CuGeO₂ (Cm); vdW-DF-cx; net moment per formula unit: 0.00 μB
manganese dioxide (I4/m); DFT-r2SCAN; net moment per formula unit: 0.00 μB
MgAu₂O₄ (I4₁/a); r2SCANh; net moment per formula unit: 0.00 μB
Co₆Ni₅ (P-1); DFT-HSE06; net moment per formula unit: 16.03 μB
Na₃(HSO₄)(SO₄)·2H₂O (P1); DFT-r2SCAN; net moment per formula unit: 0.00 μB
GaTa4Te4Se4 (F-43m); DFT-PBE; net moment per formula unit: 0.00 μB
YGa₂ (P6/mmm); r2SCAN+rVV10; net moment per formula unit: 0.00 μB
Zn₂Ga₂O₅ (Cmcm); DFT-r2SCAN; net moment per formula unit: 0.00 μB
FeGa₂ (I4/mmm); DFT-r2SCAN; net moment per formula unit: 0.00 μB
Cs6RbPdTe2 (C2); DFT-PBE; net moment per formula unit: 0.00 μB
MnRh (Pm-3m); DFT-r2SCAN (remark: other calculations of this phase find no net moment); net moment per formula unit: 4.17 μB
NiOBr (Pmmn); r2SCAN+rVV10+SOC; net moment per formula unit: 1.01 μB
RuRhZn₆ (Fm-3m); DFT-r2SCAN; net moment per formula unit: 0.00 μB
AlSn₂TaO₆ (P-31c); DFT-HSE06; net moment per formula unit: 0.00 μB
MoVPt2Se8 (P2/m); GAM (remark: another spin order may be lower); net moment per formula unit: 3.14 μB
GdAg₉Au₁₇ (Imm2); DFT-r2SCAN (remark: the magnetic order is undecided); net moment per formula unit: 0.00 μB
Y3CuAl3Si2 (P-62m); DFT-r2SCAN; net moment per formula unit: 0.00 μB
NaWO3F (Cmc21); DFT-r2SCAN; net moment per formula unit: 0.00 μB
barium carbonate (R3m); DFT-r2SCAN; net moment per formula unit: 0.00 μB
FeTaNb2Se10 (Pm); r2SCAN+rVV10; net moment per formula unit: 2.42 μB
Sr₂Mg₃Zn (P6₃/mmc); DFT-r2SCAN; net moment per formula unit: 0.00 μB
tetracobalt nitride (Pm-3m); DFT-r2SCAN; net moment per formula unit: 6.66 μB
Sc₂TiN₃ (Immm); DFT-r2SCAN; net moment per formula unit: 0.00 μB
tellurium dioxide (C2/c); HSE06+D3; net moment per formula unit: 0.00 μB
Cs3GaTe3 (P-62m); DFT-r2SCAN; net moment per formula unit: 0.00 μB
RbNiF₆ (R-3m); optPBE-vdW (remark: another spin order may be lower); net moment per formula unit: 1.00 μB
TlFeS2 (Cc); DFT-r2SCAN; net moment per formula unit: 0.00 μB
wurtzite-derived Mg₂SbN₃; r2SCANh; net moment per formula unit: 0.00 μB
Cr₅O₄F₈ (Cm); r2SCAN+U; net moment per formula unit: 14.00 μB
YSi2N3 (Pnna); DFT-r2SCAN; net moment per formula unit: 0.00 μB
VMn₃Te₈ (R-3m); rev-vdW-DF2; net moment per formula unit: 9.91 μB
α-Sr₂VO₄ (I4/mmm); LAK (remark: other calculations of this phase find no net moment); net moment per formula unit: 1.00 μB